Calculated properties

orthorhombic Co1 P1 Ta2 [Amm2]; DFT (r2SCAN); magnetization M: 0.00 μB/atom
Ba2Pd6BSb [R-3m]; DFT (r2SCAN); small-sphere absorption in water over the 400–700 nm range: 23 μm²/μm³; small-sphere absorption in water over the 700–1350 nm range: 8.7 μm²/μm³
cubic Ge1 Mn1 Ru1 Ta1 [F-43m]; DFT (r2SCAN); elastic constant C11: 425 GPa; elastic constant C12: 174 GPa; elastic constant C44: 117 GPa
tetragonal In9 Mg2 Sr1 [P4/mmm]; DFT (r2SCAN); electronic density of states at the Fermi level N(EF): 0.44 per eV per atom
(001) monoclinic Dy4 Mg1 S7 surface [C2/m]; r2SCAN+rVV10; surface energy: 0.80 J m⁻²
rhombohedral Ge2 Se1 Te1 [R3m]; rev-vdW-DF2; frequency of the lowest Γ-point optical mode (negative values denote imaginary frequencies): 48.71 cm⁻¹
In0.375Ga0.625As0.8125Sb0.1875/GaAs1−xSbx (x = 0.9375) interface on a (001) InP substrate; HSE06 + spin-orbit coupling; band offset CBM(GaAs0.0625Sb0.9375) − CBM(In0.375Ga0.625As0.8125Sb0.1875): 0.759 eV; band offset VBM(In0.375Ga0.625As0.8125Sb0.1875) − VBM(GaAs0.0625Sb0.9375): -0.576 eV; computed energy gap of In0.375Ga0.625As0.8125Sb0.1875: 0.505 eV; computed energy gap of GaAs0.0625Sb0.9375: 0.688 eV
C16H14O6Zn [P21]; r2SCAN+rVV10; effective hole mass parallel to a: 7.1 m_e; mh* (∥ b): 20 m_e